First-principles data

| Formula | Space group | Case | Theory | Magnetic ions' share of the states at the poorer edge of the gap by DMFT, taken as 0 if there is no gap or a wide band sets it [%] | Electronic heat capacity coefficient by DMFT [mJ/(mol K²)] |
|---|---|---|---|---|---|
| D019 PtCo₃ | - | - | PBEsol+DMFT at 600 K with a fixed double counting | 0.00 | 75.2 |
| intermetallic Fe₂Co₂Al₇ | R3̄m, No. 166 | double counting: fixed, bands: pbesol, kelvin: 600 | PBEsol+DMFT at 600 K with a fixed double counting | 0.00 | 45.8 |